According to r2SCAN+SOC, Cd2B in P-3m1 has a cell volume V of 97.11 Å³ and a number of atoms in the cell of 6. According to revTPSS, Sc2ZrAl6 in P6/mmm has a cell volume V (Z = 1) of 161.4 Å³ and a volume per atom of 17.93 Å³. According to r2SCAN+rVV10, Sn2ClF3 in Cmcm has a cell volume of 477.8 Å³, a number of atoms in the cell of 24 and a volume per atom of 19.91 Å³. According to SevenNet-l3i5 (machine-learned potential), ZnSnN2 in P3m1 has a unit cell volume (4 atoms) of 56.47 Å³ and a volume per atom of 14.12 Å³.